Crystal; Space group; Theory; Result
Na2CeCo3F12; R-3m; r2SCAN+U; "quadrupole coupling size (Co) 67.7 MHz; highest NQR line (Co) 13.4 MHz"
MgZn6Ga; Pmm2; r2SCAN; "quadrupole coupling size (Ga) 9.93 MHz; highest NQR line (Ga) 5.05 MHz"
CsMnSb; P4/nmm; r2SCAN+rVV10; "quadrupole coupling size (Mn) 14.4 MHz; highest NQR line (Mn) 4.33 MHz; field gradient Vzz (Sb) -1.12 ×10²¹ V/m²; field gradient's asymmetry (Sb) 0.00; quadrupole coupling size (Sb) 14.7 MHz; highest NQR line (Sb) 4.41 MHz"
SrCuIn; C2/m; r2SCAN; "quadrupole coupling size (Cu) 17.1 MHz; highest NQR line (Cu) 9.83 MHz; field gradient Vzz (In) 8.23 ×10²¹ V/m²; field gradient's asymmetry (In) 0.90; quadrupole coupling size (In) 154 MHz; highest NQR line (In) 23.8 MHz"
BaLaAuS3; Pnma; r2SCAN+rVV10; "quadrupole coupling size (La) 31.0 MHz; highest NQR line (La) 6.49 MHz"
Cr4ZnGeC2; P-6m2; r2SCAN; "quadrupole coupling size (Ge) 94.4 MHz; highest NQR line (Ge) 15.7 MHz; field gradient Vzz (C) 0.10 ×10²¹ V/m²; field gradient's asymmetry (C) 0.00"
Gd3ONSe2; C2/m; r2SCAN; "quadrupole coupling size (N) 0.814 MHz; highest NQR line (N) 0.628 MHz"
CaIr4B4; P4_2/nmc; r2SCAN; "quadrupole coupling size (B) 0.515 MHz; highest NQR line (B) 0.269 MHz"
MnVAsO6; P-31c; r2SCAN+U; "quadrupole coupling size (V) 3.31 MHz; highest NQR line (V) 0.709 MHz; field gradient Vzz (As) 0.119 ×10²¹ V/m²; field gradient's asymmetry (As) 0.00; quadrupole coupling size (As) 0.898 MHz; highest NQR line (As) 0.449 MHz"
K2MgV2O7; P4_2/mnm; r2SCAN; "quadrupole coupling size (V) 4.41 MHz; highest NQR line (V) 0.928 MHz"
Zr4Rh7Ge6; Im-3m; r2SCAN; "quadrupole coupling size (Ge) 14.8 MHz; highest NQR line (Ge) 2.47 MHz"
NaAlSiS4; Cmcm; r2SCAN; "quadrupole coupling size (Al) 2.38 MHz; highest NQR line (Al) 0.715 MHz; field gradient Vzz (Si) 0.42 ×10²¹ V/m²; field gradient's asymmetry (Si) 0.49"